Q: What does DFT (r2SCAN) give for CsLiZrF6 (P312)?
A: The conventional cell volume (Z = 1) is 166.2 Å³.

Q: What does DFT (r2SCAN) give for Pr2CBr (P63/mmc, no. 194)?
A: The cell volume V is 192.5 Å³ and the number of atoms in the cell is 8.

Task: estimate the DFT-PBEsol result for gamma-triphosphorus pentanitride.
Answer: cell volume (Z = 2) 149.1 Å³ and volume per atom 9.319 Å³

Task: estimate the r2SCAN+rVV10 result for La3SbSe3 (R3c, no. 161).
Answer: unit cell volume (hexagonal axes) 1178 Å³ and number of formula units Z 6

Task: estimate the GFN1-xTB (tight binding) result for germanium (Ge) (Pm-3n, no. 223).
Answer: unit-cell volume (8 atoms) 152.1 Å³ and volume per atom 19.01 Å³

Task: estimate the r2SCAN+rVV10 result for Na2Tl2Cl7 (C2/m).
Answer: unit cell volume (Z = 2) 670.6 Å³ and volume per atom 30.48 Å³

Task: estimate the mBEEF result for PdPtH6 (R-3, no. 148).
Answer: unit cell volume (hexagonal axes, 24 atoms) 219.4 Å³

Q: What does DFT (r2SCAN) give for AgZn3 (I4/mmm, no. 139)?
A: The cell volume is 118.0 Å³ and the number of formula units Z is 2.

Task: estimate the DFT-PBEsol result for ordered ScRhTe0.5S0.5 (P-4m2, no. 115).
Answer: cell volume V (6 atoms) 111.2 Å³ and volume per atom 18.54 Å³

Q: What does WC give for RbLiSeO4 (F-43m, no. 216)?
A: The volume of the conventional unit cell (Z = 4) is 545.8 Å³ and the volume per atom is 19.49 Å³.

Q: What does HSE06+D3(BJ) give for Ti3Se2Te4 (P-3m1, no. 164)?
A: The conventional cell volume (9 atoms) is 205.9 Å³ and the volume per atom is 22.88 Å³.

Q: What does DFT (r2SCAN) give for Sr3HfTiGeO9 (P3m1)?
A: The unit cell volume (Z = 1) is 183.2 Å³.